DFT results

R-3m RbNdS2 (10-14) grown on Pnma MgB4 (101) by r²SCAN+rVV10 -> work of separation 1.33 J/m², shortest distance across 2.42 Å
P2_13 CoSi (100) grown on Pm-3m Ni3Si (100), coincidence cell 2 by r²SCAN+rVV10 -> work of separation 4.43 J/m², shortest distance across 2.18 Å, contact potential -0.327 eV
Fm-3m GeTe (111) grown on R-3m GeSb2Te4 (0001) by r²SCAN+rVV10 -> work of separation 0.48 J/m², shortest distance across 3.14 Å
P63/mmc AlTi4N3(0001) on P63/mmc InSe(0001) by r²SCAN+rVV10 (remark: this method failed a lab check: work of separation) -> work of separation 2.25 J/m²
bilayer of VNi2Te3 by r²SCAN+rVV10 (remark: this method failed a lab check: work of separation) -> work of separation 0.353 J/m²
Pnnm PtGe2 (010) grown on F-43m GaP (110) by r²SCAN+rVV10 (remark: this method failed a lab check: work of separation) -> work of separation 1.33 J/m²
P-3m1 Ta2C (0001) grown on C2/c CaGa4O7 (100) by r²SCAN+rVV10 (remark: this method failed a lab check: work of separation) -> work of separation 3.21 J/m²
Pm-3m TbHg (110) grown on P-4m2 InGaSb2 (100) [zincblende (110)] by r²SCAN+rVV10 (remark: this method failed a lab check: work of separation) -> work of separation 1.60 J/m²
P-3m1 Hf2N2S (01-11) grown on R-3 MgPdF6 (01-12) by r²SCAN+rVV10 -> work of separation 1.65 J/m², shortest distance across 1.98 Å, interface dipole -2.12 eV
P-31m CdAs2O6 (10-10) grown on P6_3/mmc SrIn2P2 (0001) by r²SCAN+rVV10 -> work of separation 2.05 J/m², shortest distance across 2.07 Å, interface dipole 2.80 eV
Ia-3 Gd2O3 (110) grown on P-43m Cu3TaS4 (110) by r²SCAN+rVV10 -> work of separation 1.07 J/m², shortest distance across 1.85 Å, interface dipole -1.11 eV
P2_1/c Pb2O3 (100) grown on Pnma Sb2S3 (100) by r²SCAN+rVV10 -> work of separation 0.380 J/m², shortest distance across 2.05 Å, interface dipole -0.986 eV